First-principles data

Task: estimate the r2SCAN+rVV10 result for a TaS₃(10-1)/MgF₂(110) stack.
Answer: shortest nearest-neighbour distance across the interface 2.79 Å and interfacial dipole shift 0.12 eV